Calculated properties

We ran DFT (r2SCAN) on ZrCoZnIn (space group F-43m) and found that its elastic shear modulus is 49.2 GPa, its tensile modulus is 129 GPa, its Poisson's ratio is 0.31, its D_calc is 8.31 g/cm3, its bulk modulus −V(∂P/∂V) is 113 GPa and its universal anisotropy is 1.3.
When SrAgGe (space group P-6m2, hexagonal) is calculated with DFT (r2SCAN), the elastic shear modulus is 25.7 GPa, the tensile modulus is 65.1 GPa, the Poisson's ratio is 0.27, the D_calc is 5.97 g/cm3, the bulk modulus −V(∂P/∂V) is 38.6 GPa and the universal anisotropy is 2.6.